Computed values

With PET-OMat-S (machine-learned potential), we obtain for the iridium nickel silicide IrNiSi4 (space group R-3m) a cell volume V (hexagonal axes) of 261.4 Å³ and a number of formula units Z of 3.
Calculations on Mg3ScO4 (space group Pm-3m) with r²SCAN yield a cell volume V of 80.08 Å³ and a number of formula units Z of 1.
With r²SCAN, we obtain for Cd4H5F3 (space group P-43m) a cell volume V of 142.7 Å³ and a number of formula units Z of 1.
With r²SCAN, we obtain for Er2Co2Al intermetallic (space group Immm) a cell volume V of 180.4 Å³ and a number of atoms in the cell of 10.
With SevenNet-l3i5 (machine-learned potential), we obtain for Mn2Fe3Pt2Co intermetallic (space group Pmm2) a cell volume V (8 atoms) of 100.6 Å³.
Calculations on Ag2SrSeTe (space group P3m1) with r²SCAN yield a cell volume V (5 atoms) of 135.8 Å³.
With r²SCAN+U, we obtain for the sodium iron platinum oxide NaFePtO4 (space group P2_1/c) a cell volume V (Z = 8) of 598.6 Å³ and a volume per atom of 10.69 Å³.
With GFN1-xTB (tight binding), we obtain for the tungsten molybdenum selenide WMoSe4 (space group P-6m2) a cell volume V (6 atoms) of 116.1 Å³.